Simulation summary

At the DFT-r2SCAN level, NaO3 (space group Imm2, orthorhombic) shows a formation enthalpy of -0.62 eV per atom.
At the mBEEF level, BaCaSb (space group P4/nmm, tetragonal) shows a formation enthalpy of -0.89 eV per atom.
At the DFT-r2SCAN level, Zn4SSe2Te (space group C2/m) shows a formation enthalpy of -0.48 eV per atom.
According to DFT-r2SCAN, ZnIrSbO6 (space group P42nm) has a formation enthalpy of -1.28 eV per atom.